Simulation summary

crystal  symmetry  case  functional  remark  result
orthorhombic Y3Mg2RuIr2Zn  Amm2  -  r²SCAN  -  Y 4d orbital occupancy per atom 2.1; normalized first moment of the occupied Y 4d projected density of states about EF -2.53 eV; Ru 4d orbital occupancy per atom 8.1; normalized first moment of the occupied Ru 4d projected density of states about EF -1.57 eV; Ir 5d orbital occupancy per atom 8.4; normalized first moment of the occupied Ir 5d projected density of states about EF -2.38 eV
orthorhombic CaMg2Zn10  Fmmm  -  r²SCAN  -  free-carrier plasma energy without interband screening 5.86 eV; lowest bare plasma energy over all polarisations 5.30 eV; position of the lowest plasmon resonance 11.72 eV; LSPR quality factor −ε′/ε″ (λ = 633 nm) 1.0; solar absorptance αs (opaque) 22 %; light transmittance τv of a 10 nm layer 15 %
scandium trialuminide (111)/hafnium oxide (210) (polar orthorhombic hafnia type)  -  -  r²SCAN+rVV10 with HSE06 band edges  -  n-type SBH 2.10 eV
tetragonal ScHfNb  P4/nmm  -  r²SCAN  -  formation energy from the elements 0.07 eV/atom
half-Heusler ErAuSn  F-43m  -  r²SCAN  -  valence-band separation Ev1 − Ev2 0.00 eV
cubic copper(I) iodide (100)/cubic zinc telluride (100) junction, coincidence cell 2  -  -  HSE  not checked against measurements  band offset VBM(film) − VBM(substrate) 0.42 eV; band offset CBM(film) − CBM(substrate) 0.93 eV
tantalum(110)/S-terminated 211 MAX-structured Ti2SC(0001)  -  -  r²SCAN+rVV10  -  W_sep 3.49 J/m^2; effective work of adhesion min(W_sep, 2γ_metal) 3.49 J/m^2; wetting angle θ 77 °; interface spacing 1.95 Å
Ga4BPAs4  Imm2  +2% biaxial strain in the (100) plane, other dimensions held  PBE0  -  calculated band gap Eg 1.64 eV
triclinic Sn(PF6)F  P1  O_F, Wyckoff position 1a at (0.03, 0.95, 0.43), chemical potentials most favourable to the defect  r²SCAN+rVV10 with HSE06 band edges  -  defect formation energy ΔHD,q (q = +1, EF = EV) 0.96 eV; defect formation energy ΔHD,q (q = 0, EF = EV) 2.25 eV; defect formation energy ΔHD,q (q = -1, EF = EV) 3.70 eV
tetragonal La3InGa2  P4/mmm  -  r²SCAN  -  second-order elastic constant C11 73.6 GPa; second-order elastic constant C12 44.6 GPa; second-order elastic constant C13 45.3 GPa; second-order elastic constant C33 72.4 GPa; second-order elastic constant C44 41.9 GPa; second-order elastic constant C66 41.3 GPa
trigonal BaZn2V2O8(10-10)  P-3  terminated by half a layer of Ba over O, from the bulk band edges  HSE  -  CBM depth below vacuum 2.22 eV
beta-Y2NCl3  -  -  r²SCAN  -  optical dielectric constant 3.70; ionic contribution to the dielectric constant 4.53; RI 1.92; refractive index anisotropy (Δn) 0.146; normal-incidence reflectivity from ε∞ 0.100; high-frequency polarizability α∞ 15.6 Å³ per formula unit
Hg2Zn2Se3Te  Cm  -  HSE  -  calculated lowest direct bandgap 0.732 eV
tetragonal KAg2PS4  I-42m  -  r²SCAN  -  electron Fröhlich coupling constant 1.10; electron polaron binding energy 25 meV; effective mass of the electron polaron 0.31 m_e; Fröhlich α (holes) 1.63; polaronic binding energy of a hole 37 meV; hole effective mass including the polaron correction 0.78 m_e
orthorhombic ErCuS2  Pnma  -  r²SCAN  -  strongest infrared line wavenumber 194 1/cm; IR intensity of the most intense mode 503 km/mol; total integrated IR intensity 1423 km/mol; highest polar LO phonon frequency 372 1/cm
monoclinic Mg2ZnHgF4  P2/m  -  HSE  -  DOS within ~0.4 eV of EF 0.095 states/eV per atom
HgMn4Cl8  C2/m  -  HSE  -  size of the largest magnetic moment inside any manganese atomic sphere 4.50 μB
tetragonal SrCu2O4(101)  I4_1/a  terminated by half a layer of Cu over Sr, from the bulk band edges  HSE  -  CBM depth below vacuum 3.22 eV
monoclinic Pt2Ag4Au3  C2/m  -  r²SCAN  -  ε″ (interband, 0.5 eV) 77; ε″ (interband, 0.75 eV) 31; ε″ (interband, 1 eV) 19; ε″ (interband, 1.25 eV) 22; ε″ (interband, 1.5 eV) 20; ε″ (interband, 2 eV) 14
monoclinic CsRbZnSn  P2_1/m  -  r²SCAN shifted to the HSE06 gap  -  calculated absorption onset relative to the band gap 0.07 eV; photon energy hν at the 10 per micron onset of direct absorption 1.67 eV; direct contribution to the absorption coefficient at 589 nm 36 per μm; ideal solar cell efficiency for a 0.5 μm thick absorber with direct absorption only 24.3 %
CaMo2O4  I41/amd  -  DFT-LDA  -  maximum local spin moment 1.204 μB
tetragonal BeCdSn2P4  I-4  -  r²SCAN  -  u_rms of Be along c at 298 K 0.099 Å; u_rms,⊥c(Be, 298 K) 0.101 Å; u_rms of Cd along c at 298 K 0.104 Å; u_rms,⊥c(Cd, 298 K) 0.105 Å; u_rms of Sn along c at 298 K 0.085 Å; u_rms,⊥c(Sn, 298 K) 0.088 Å
rhombohedral indium gallium zinc oxide  R3m  -  r²SCAN  -  second-order elastic constant C11 267 GPa; second-order elastic constant C12 148 GPa; second-order elastic constant C13 131 GPa; second-order elastic constant C33 273 GPa; second-order elastic constant C44 64.6 GPa; second-order elastic constant C14 -8.7 GPa
monoclinic K2Li2PbO4  C2/m  -  HSE  -  formation energy from the elements -1.46 eV/atom